Simulation summary

| Compound | Space group | Case | Theory | Remark | Result |
|---|---|---|---|---|---|
| Zn2SnSe4 | I-42m | Sb substituting for Sn, 1 in 5 | r²SCAN | - | ΔE_sub 1.47 eV |
| Nb2V3Mo | R-3m, #166 | - | HISS | - | electronic DOS in a window of about ±0.2 eV centered on the Fermi energy 0.253 states/eV per atom |
| YZrSi2 | Amm2, #38 | - | r²SCAN | - | PDOS(E_F) of yttrium 4d orbitals per eV per atom of Y 0.49; PDOS(E_F) of zirconium 4d orbitals per eV per atom of Zr 0.76; PDOS(E_F) of silicon 3p orbitals per eV per atom of Si 0.079 |
| Pd4Ag3Zn | I4/mmm | - | r²SCAN | - | PDOS(E_F) of palladium 4d orbitals per eV per atom of Pd 0.17; PDOS(E_F) of silver 4d orbitals per eV per atom of Ag 0.056; PDOS(E_F) of zinc 3d orbitals per eV per atom of Zn 0.007 |
| Sc2H4S | R-3m, #166 | - | r²SCAN | - | R at λ = 450 nm 29 %; R at λ = 550 nm 28 %; R at λ = 633 nm 27 %; R at λ = 650 nm 27 % |
| GaN with an amorphous Al0.5Sc0.5O1.09N0.27 overlayer | - | - | r²SCAN with hybrid band edges | a learned potential made the glass; this method failed a lab check: barrier for electrons | conduction band offset (CBO, the insulator relative to the semiconductor) 1.759 eV |
| Ti6MoAl5 | Cmmm, #65 | - | r²SCAN | - | nearest-neighbour Ti–Al distance 2.68 Å; nearest-neighbour Ti–Mo distance 2.73 Å |
| MgSc2S4 | Fd-3m, #227 | holes | r²SCAN + SOC | - | maximum PF/τ at 300 K 13 ×10¹⁰ W/(m K² s); maximum PF/τ at 600 K 36 ×10¹⁰ W/(m K² s); maximum PF/τ at 900 K 55 ×10¹⁰ W/(m K² s) |